Formula & Space group & Case & Functional & Remark & Result \\
\hline
Ba3SnO4 & Pmm2, orthorhombic & - & SevenNet-0 (machine-learned potential) & doubtful: it relaxed to a cell whose proportions differ from the given one's by over 8% & lowest zone-center optical phonon frequency (negative if imaginary) 38.98 cm^-1 \\
Zr2SSe3 & P-1, triclinic & - & r2SCAN+rVV10 & - & lowest zone-center optical phonon frequency (negative if imaginary) 59.63 cm^-1 \\
YSeI & Pmmn & - & DFT (LDA) & - & lowest zone-center optical phonon frequency (negative if imaginary) 37.34 cm^-1 \\
CoPdSi & F-43m, cubic & - & SOGGA & - & lowest zone-center optical phonon frequency (negative if imaginary) 248.7 cm^-1 \\
InAl3N2As2 & P3m1, trigonal & - & DFT-r2SCAN & - & lowest zone-center optical phonon frequency (negative if imaginary) 58.76 cm^-1 \\
MgGeO3 (magnesium metagermanate) & P21/m, monoclinic & (001) in-plane biaxial strain of +3.6% & SevenNet-0+D3(BJ) (machine-learned potential) & - & lowest zone-center optical phonon frequency (negative if imaginary) 80.79 cm^-1 \\
BaMgSF2 & P4mm, tetragonal & - & DFT-r2SCAN & - & lowest zone-center optical phonon frequency (negative if imaginary) 128.3 cm^-1; orientation-averaged phonon thermal conductivity at 300 K 3.052 W/m-K; in-plane (⊥ c) lattice thermal conductivity at 300 K 3.470 W/m-K; phonon thermal conductivity along the c-axis at 300 K 2.216 W/m-K; isotopically pure lattice thermal conductivity κ_pure at 300 K, averaged over x, y and z 3.058 W/m-K \\
BaPdAlIn & R3m, rhombohedral & - & DFT-HSE06 & - & lowest zone-center optical phonon frequency (negative if imaginary) 67.64 cm^-1 \\
Pb4GeSe3Te2 & R3m, rhombohedral & at the lattice parameters of Pb4SnSe3Te2 & DFT-PBEsol & - & lowest zone-center optical phonon frequency (negative if imaginary) -67.26 cm^-1 \\
Ti2Se & P63/mmc, hexagonal & at the lattice parameters of Ti2S & DFT-r2SCAN & - & lowest zone-center optical phonon frequency (negative if imaginary) 107.7 cm^-1 \\
YAuSi & P-6m2, hexagonal & - & DFT-PBEsol & - & lowest zone-center optical phonon frequency (negative if imaginary) 87.26 cm^-1 \\
SnGeS4 & I-4 & +1.5% biaxial strain in the (100) plane & DFT-PBEsol & - & lowest zone-center optical phonon frequency (negative if imaginary) 71.04 cm^-1 \\